According to r2SCAN meta-GGA, MoFe₂Ni₉ (P4/mmm, #123) has a formation energy of -0.06 eV/atom.

According to r²SCAN with HSE06 band edges, an interstitial Li atom in SiO₂ (I4̄2d, #122) (at the chemical potential limit most favorable to the defect) (remark: further charges may be stable) has a formation energy in the +1 charge state with the Fermi level at the valence band maximum of -3.95 eV.

At the r2SCAN meta-GGA level, the (100) surface plane of Sc₂CuAl (P4/mmm, #123) (terminated by a half-occupied layer of CuAl, with 2 Sc beneath) shows an average surface stress (f_xx + f_yy)/2 (positive in tension) of 1.4 N/m.

According to r2SCAN meta-GGA, Cu₇Ag (P4/mmm, #123) has a resistivity temperature coefficient α at 300 K of 0.36 % per K, an electrical resistivity at 77 K of 0.34 μΩ·cm, an electrical resistivity ρ at 300 K of a 8 nm wire oriented along the most favourable of the three axes of 11 μΩ·cm, a current-weighted carrier mean free path ℓ (300 K) of 35 nm, a Drude momentum relaxation time at 300 K of 30 fs and a carrier thermal conductivity at 300 K according to the Wiedemann–Franz law of 340 W/(m·K).

According to r²SCAN with HSE06 band edges, a H vacancy in Na₂PtH₆ (Fm3̄m, #225) has an E(1+/0) - E_VBM of 2.33 eV, a donor ionization energy (1+/0) of 2.28 eV, an acceptor ionization energy (0/1-) of 3.86 eV and an E_CBM - E(0/1-) of 0.74 eV.

According to r2SCAN meta-GGA, LiPd₂Au₅ (I4/mmm, #139) has a first-neighbor distance r(Au–Au) of 2.78 angstrom, a minimum Li–Au interatomic distance of 2.78 angstrom and a minimum Pd–Au interatomic distance of 2.78 angstrom.

According to r2SCAN meta-GGA, CrB-type HfAl (Cmcm, #63) has a volume-normalized absorption cross section of a small nanosphere in water (400–700 nm) of 15 μm²/μm³ and a volume-normalized absorption cross section of a small nanosphere in water (700–1350 nm) of 6.2 μm²/μm³.

According to r2SCAN meta-GGA, Zr₂Nb₃Ge₄ (P2₁/c, #14) has a (ρλ)_max (worst transport axis) of 25.4 ×10⁻¹⁶ Ω m².

At the r²SCAN+SOC level, the (100) surface plane of SrIn₂Bi (Pmmn, #59) (film 9.7 angstroms in thickness) shows a DOS within ~0.2 eV of E_F of 0.363 states/eV per atom.

According to r²SCAN+U, LiNpO₂(AsO₄) (P1̄, #2) has an occupation n_6d per Np atom of 1.6, a centroid of the occupied Np 6d PDOS (E_VBM = 0) of -3.37 eV, an occupation n_5f per Np atom of 3.7, a centroid of the occupied Np 5f PDOS (E_VBM = 0) of -1.40 eV, an occupation n_4s per As atom of 0.5 and a centroid of the occupied As 4s PDOS (E_VBM = 0) of -8.25 eV.

According to r2SCAN meta-GGA, Na₃Mn₂CrS₆ (C2/m, #12) has an electron density-of-states effective mass of 1.6 m_0, an effective conduction band density of states (300 K) of 5.3e+19 per cm³, a separation between the lowest conduction band and the next one of the same spin of 0.39 eV, an effective mass (holes) of 1.8 m_0, a valence-band density-of-states effective mass of 3.6 m_0 and an effective density of states in the valence band at 300 K of 1.7e+20 per cm³.

According to r2SCAN meta-GGA, Y₄Ag₃Sn (I4/mmm, #139) has a mean Bader effective charge Q_B of Y of 1.59 e, a mean Bader effective charge Q_B of Ag of -1.51 e and a mean Bader effective charge Q_B of Sn of -1.81 e.

At the HSE06 hybrid DFT level, MgSc₂F₈ (C2/m, #12) shows a calculated energy gap of 8.70 eV.

According to r²SCAN+rVV10 with HSE06 band edges, ZrGe₂ (021) on Ge₂Sb₂Te₅ (0001) (remark: this method failed a lab check: a barrier's change between two metals on one substrate) has an electron Schottky barrier of 0.0822 eV and a hole Schottky barrier of 0.251 eV.

At the r2SCAN meta-GGA level, PdPt₅Zn₆ (P2/m, #10) shows an intraband plasma frequency of 6.85 eV, a root-mean-square Fermi velocity of 11.6 ×10⁵ m/s, a ρ·λ of 12.6 ×10⁻¹⁶ Ω m², a lowest plasma frequency ω_p of 5.96 eV, a maximum Drude plasma frequency of 8.24 eV and a best-axis ρλ of 8.77 ×10⁻¹⁶ Ω m².

At the r2SCAN meta-GGA level, Li₂SO₄·H₂O (P2₁, #4) shows an ω_max of 3663 cm⁻¹, a maximum ω_LO(Γ) of 3663 cm⁻¹, an arithmetic mean of the phonon frequencies of 731 cm⁻¹, a Debye temperature from the mean phonon frequency of 1402 K, a max. phononic bandgap width of 1910 cm⁻¹ and a zero-point energy of 135.9 meV atom⁻¹.

At the r²SCAN+rVV10 level, a Pt₂Si (101)/HfSiS (001) stack shows a work of separation of 0.988 J m⁻², a shortest interatomic distance across the interface of 2.35 angstrom and a work function of the film minus that of the substrate of 0.274 eV.

At the MACE-MPA-0 (machine-learned potential) level, ZnCdHg₂SeTe₃ (Pmm2, #25) shows a volume of 33.4 Å³ per atom.

At the r²SCAN + SOC level, holes in Mg3BN3 (P4/mmm) (remark: The undoped crystal's own electrons and holes change the coefficient by 10 μV/K or more up to 10¹⁸ per cm³ at 600 K and up to 10¹⁹ at 900 K, and the second set's often at heavier doping and lower temperature too. Those values, of which some even have their sign reversed, hang on the gap, and on giving electrons and holes the same relaxation time. r2SCAN usually makes a gap too narrow. HSE06 gives these bands a gap of 1.26 eV) shows a Seebeck coefficient (1e+18 cm⁻³ doping, 900 K) of -32 μV/K, a Seebeck coefficient (1e+19 cm⁻³ doping, 900 K) of 428 μV/K, a Seebeck coefficient (1e+20 cm⁻³ doping, 900 K) of 413 μV/K and a Seebeck coefficient (1e+21 cm⁻³ doping, 900 K) of 217 μV/K.

According to r²SCAN with HSE06 band edges, Be substituting for B in Ba₄B₂ON₄ (Cmce, #64) (remark: further charges may be stable) has a zero-phonon line (ZPL) for electron capture at q = 0 of 2.95 eV, a reorganization energy for electron capture by the q = 0 defect of 0.56 eV, an avg. phonon energy (e⁻ capture at q = 0) of 39 meV, a lower bound to the Huang-Rhys S factor for electron capture at a centre in charge state 0 of 14.2, a classical electron capture barrier for charge state 0 of 2.54 eV and a free-to-bound emission peak (radiative electron capture, initial q = 0) of 2.39 eV.

According to r²SCAN+rVV10, Mg₃CdTe₄ (P4̄3m, #215) (300 K) has a force from third-order IFCs as % of that from second-order IFCs at classical thermal displacements of 23, a percent of heat-carrying phonon scattering due to four-phonon processes of 20 and a Wigner coherence term as a percentage of total κ_L of 1.

At the r2SCAN meta-GGA level, CaAuZn₅ (Pnma, #62) shows a formation energy of -0.34 eV/atom.

At the EAM (force field) level, Ta₃WCo₂ (Fmm2, #42) (biaxial ε_∥ = +1.5%, (001) plane) shows a lowest zone-center optical phonon frequency (negative if imaginary) of 76.49 cm⁻¹.

According to r2SCAN meta-GGA, the (001) surface plane of La₂ZnO₄ (Cmce, #64) (remark: perhaps lowered by a distortion) has a surface energy γ of 0.92 J m⁻².